Simulation summary

- tetragonal Zn2BiSb3 (space group P41), temperature: 900, bands: hse06: Boltzmann transport with scattering in proportion to the density of states (r2SCAN's bands fitted to HSE06's, with spin-orbit coupling) Seebeck coefficient α (no doping, 900 K, 1/τ ∝ DOS) -236 μV K⁻¹